At the r2SCAN level, ordered SrSn0.5Si0.5N2 (I-4, tetragonal) shows a cell volume of 240.0 Å³ and a number of atoms in the cell of 16. According to PBEsol, TaTi2C3 (P-6m2) has a unit-cell volume (Z = 2) of 129.6 Å³. According to r2SCAN, LaIrO4 (P21/c) has a volume of the unit cell (24 atoms) of 331.7 Å³ and a volume per atom of 13.82 Å³. According to PBE, Cd5Se2Te3 (R3m, rhombohedral) has a cell volume V (hexagonal axes) of 1008 Å³ and a number of formula units Z of 3. According to PET-MAD-S 1.6 (machine-learned potential), HgZn7Te8 (P3m1, trigonal) has a volume of the unit cell of 469.4 Å³ and a number of formula units Z of 1. At the PBEsol level, WN (P6_3mc, hexagonal) shows a volume of the conventional unit cell (4 atoms) of 46.17 Å³ and a volume per atom of 11.54 Å³. According to PET-OMat-S (machine-learned potential), ordered TaW0.8Mo0.2 (P4/mmm, tetragonal) has a conventional cell volume of 170.3 Å³, a number of atoms in the cell of 10 and a volume per atom of 17.03 Å³. At the PET-OMAD-S (machine-learned potential) level, AuAl (P2_1/m, monoclinic) shows a cell volume V of 136.0 Å³ and a number of atoms in the cell of 8. According to r2SCAN+rVV10, Pt2B (P63/mmc) has a cell volume V (Z = 2) of 75.90 Å³ and a volume per atom of 12.65 Å³. According to optB88-vdW, BaTlO3 (Pm-3m, cubic) has a conventional cell volume of 83.99 Å³ and a number of atoms in the cell of 5. At the revPBE level, NiCdGe8 (C222, orthorhombic) shows a volume of the conventional unit cell (Z = 2) of 399.6 Å³. At the PBE level, LaNi4Sn2 (I4/mcm) shows a unit-cell volume of 481.0 Å³ and a number of formula units Z of 4. At the PBE level, In5GaN5Sb (P3m1, trigonal) shows a unit-cell volume (12 atoms) of 217.8 Å³ and a volume per atom of 18.15 Å³. At the SevenNet-l3i5 (machine-learned potential) level, pyrochlore Cd2Re2O7 shows a volume of the unit cell of 1118 Å³ and a number of atoms in the cell of 88. At the PBEsol level, ordered Ga0.5Al0.5As (P3m1, trigonal) shows a unit cell volume (12 atoms) of 273.0 Å³. According to HSE06, Si7Ge9 (P3m1) has a unit cell volume of 345.2 Å³ and a number of atoms in the cell of 16.